Simulation summary

According to PBEsol, RuAsSe (P2$_{1}$/c) has a frequency of the lowest Γ-point optical mode (negative values denote imaginary frequencies) of 114.8 cm-1, an orientation-averaged linear thermal expansion coefficient α$_{L}$(300 K) of 6.489 ×10⁻⁶ K⁻¹, a Grüneisen coefficient at a temperature of 300 K of 1.391, a Cp (300 K) of 68.88 J/(mol K) and an absolute entropy at 298.15 K of 80.16 J/(mol K). At the r2SCAN level, V$_{5}$Mo$_{3}$ (P4/mmm) shows a formation energy relative to the convex hull of 12 meV atom⁻¹, a cohesive energy of the solid of 5.13 eV atom⁻¹, an electronic DOS g(E$_{F}$) of 1.05 per eV per atom, an unrenormalised electronic heat capacity coefficient of 19.76 mJ/(mol K²) and a density of 8.03 g cm⁻³. According to r2SCAN, PrB2O4Cl (P-1) has a heat capacity at constant volume (50 K) of 25.6 J/(mol K), a heat capacity at constant volume (100 K) of 62.4 J/(mol K), a heat capacity at constant volume (200 K) of 103.2 J/(mol K), a heat capacity at constant volume (298 K) of 127.2 J/(mol K), a heat capacity at constant volume (600 K) of 166.4 J/(mol K) and a heat capacity at constant volume (1000 K) of 184.8 J/(mol K). At the PBEsol+DMFT level, TiN (P6$_{3}$/mmc) (under 1.5 GPa) shows an electronic specific heat coefficient of 2.376 mJ/(mol K²). Experiment gives TiN (Fm-3m) at ambient pressure a Sommerfeld coefficient of 2.5 mJ/(mol K²) (low-temperature specific heat). According to PBEsol+DMFT, NiSiGe (Pmn2$_{1}$) has an electronic specific heat coefficient of 2.595 mJ/(mol K²). At the PBEsol+DMFT level, La$_{2}$NiP$_{2}$ (I4/mmm) shows an electronic specific heat coefficient of 1.705 mJ/(mol K²). At the r2SCAN level, CuZn$_{7}$ (P$\bar{6}$m2) shows a formation energy relative to the convex hull of 2 meV atom⁻¹, a cohesive energy of the solid of 1.82 eV atom⁻¹, an electronic DOS g(E$_{F}$) of 0.16 per eV per atom, an unrenormalised electronic heat capacity coefficient of 2.96 mJ/(mol K²) and a density of 7.98 g cm⁻³. At the r2SCAN level, La$_{2}$Zn$_{2}$Sn (P4/mbm) shows a formation energy relative to the convex hull of 77 meV atom⁻¹, a cohesive energy of the solid of 3.37 eV atom⁻¹, an electronic DOS g(E$_{F}$) of 0.51 per eV per atom, an unrenormalised electronic heat capacity coefficient of 6.00 mJ/(mol K²), a density of 6.82 g cm⁻³ and a ΔH$_{f}$ (incl. SOC) of -0.562 eV atom⁻¹.